Simulation summary

MS2 predicts that aluminum arsenide (AlAs) has a conventional cell volume of 183.7 Å³ and a number of formula units Z of 4.

r²SCAN+SOC predicts that In2GaAl3P6 (P-4m2) has a unit cell volume of 265.1 Å³ and a number of atoms in the cell of 12.

r2SCAN gives tetragonal MgLaYAl (No. 131) a unit cell volume of 217.8 Å³ and a number of formula units Z of 2.

PBE predicts that cubic CaMg3O4 (No. 221) has a cell volume V of 87.88 Å³, a number of atoms in the cell of 8 and a volume per atom of 10.98 Å³.

r2SCAN predicts that Ru2SeS3 (P21) has a conventional cell volume of 187.3 Å³ and a number of atoms in the cell of 12.

r2SCAN gives tetragonal vanadium(II) fluoride (VF2) (No. 136) a cell volume of 74.28 Å³ and a number of formula units Z of 2.

r²SCAN+SOC predicts that tetragonal Cd4Sb2S (No. 139) has a cell volume V of 389.2 Å³, a number of atoms in the cell of 14 and a volume per atom of 27.80 Å³.

PBEsol predicts that orthorhombic Ta2Cd (No. 69) has a unit cell volume of 219.4 Å³ and a number of atoms in the cell of 12.

PET-OMAD-S (machine-learned potential) predicts that trigonal Cd2SnSSe2 (No. 164) has a conventional cell volume of 136.2 Å³ and a number of formula units Z of 1.

PBEsol predicts that trigonal BAl2As3 (No. 156) has a unit cell volume of 118.9 Å³ and a number of formula units Z of 1.

MACE-MPA-0 (machine-learned potential) gives AuBO2 (Fmmm) a cell volume V of 465.6 Å³ and a number of formula units Z of 8.

r2SCAN predicts that tetragonal Zr2Pd2Cu2GaAl (No. 115) has a cell volume of 126.1 Å³ and a number of atoms in the cell of 8.

PET-OMat-S (machine-learned potential) gives tetragonal Co4ZnGa3 (No. 123) a unit cell volume of 95.46 Å³ and a number of atoms in the cell of 8.

PBE predicts that TiAgAl2 (I-4m2) has a unit cell volume of 132.4 Å³, a number of formula units Z of 2 and a volume per atom of 16.55 Å³.

r2SCAN gives tetragonal CoNiRh2 (No. 123) a volume of the unit cell of 50.36 Å³ and a number of atoms in the cell of 4.

r2SCAN predicts that rhombohedral SrPtF6 (No. 148) has a cell volume V (hexagonal axes) of 377.0 Å³, a number of atoms in the cell of 24 and a volume per atom of 15.71 Å³.

r2SCAN gives monoclinic LaCuTeS (No. 14) a cell volume V of 381.0 Å³ and a number of formula units Z of 4.

r2SCAN gives cubic Mg13Cd4Al12 (No. 217) a unit cell volume of 1154 Å³ and a number of formula units Z of 2.

PET-MAD-S 1.6 (machine-learned potential) predicts that Sc3GaO6 (R3) has a unit-cell volume (hexagonal axes, Z = 3) of 334.9 Å³ and a volume per atom of 11.16 Å³.

HISS+SOC gives rhombohedral Cu6Pb (No. 166) (remark: doubtful: it relaxed to a cell whose proportions differ from the given one's by over 8%) a conventional cell volume (hexagonal axes) of 292.7 Å³ and a number of atoms in the cell of 21.

HSE06 predicts that trigonal MgCdS2 (No. 164) has a conventional cell volume of 229.4 Å³, a number of formula units Z of 3 and a volume per atom of 19.11 Å³.

r²SCAN+rVV10 gives NbS2Cl2 (P-1) a cell volume (10 atoms) of 220.3 Å³.

r2SCAN gives tetragonal MnFe2Pd (No. 119) a unit-cell volume of 107.2 Å³, a number of atoms in the cell of 8 and a volume per atom of 13.40 Å³.

SevenNet-l3i5+D3(BJ) (machine-learned potential) gives tetragonal NaInSiO4 (No. 82) a volume of the conventional unit cell (14 atoms) of 213.1 Å³.